DFT results

[r2SCAN] LuGa2 intermetallic (space group Imma, No. 74): elastic stiffness constant C44 = 68.8 GPa, elastic stiffness constant C55 = 56.8 GPa, elastic stiffness constant C66 = 76.2 GPa
[HSEsol] LiGaSiSe4 (space group I-4): volume per atom = 24.1 Å3/atom
[r2SCAN] calcium palladium fluoride (Ca2PdF6) (space group Cmce, No. 64): static k value = 6.7
[PBEsol] SrAg3Ga2 intermetallic (space group C2/m, No. 12), (110) surface plane, 8.2 Å film: γ_surf = 0.97 J m-2
[HSE06+SOC] NaMgBO3 (space group C2/c, No. 15), p-type conduction: maximum power factor per unit relaxation time (PF/τ) at 300 K = 12 ×10¹⁰ W/(m K² s), maximum power factor per unit relaxation time (PF/τ) at 600 K = 32 ×10¹⁰ W/(m K² s), maximum power factor per unit relaxation time (PF/τ) at 900 K = 48 ×10¹⁰ W/(m K² s)
[HSE06] magnesium beryllium zinc sulfide (MgBeZn4S6) (space group Cm, No. 8): mean bond length between the Zn site and its 4 nearest neighbours = 2.352 Å
[r2SCAN] Ba2La3Si7 (space group P-62m): elastic stiffness constant C11 = 111 GPa, elastic stiffness constant C12 = 38.2 GPa, elastic stiffness constant C13 = 40.6 GPa, elastic stiffness constant C33 = 75.0 GPa, elastic stiffness constant C44 = 33.8 GPa
[r²SCAN+U] RaCoTeO6 (space group C2, No. 5): electron effective mass at 4° from the normal to the bc plane = 6.6 m₀, me* (4° from [001]) = 38 m₀, effective electron mass in the b direction = 42 m₀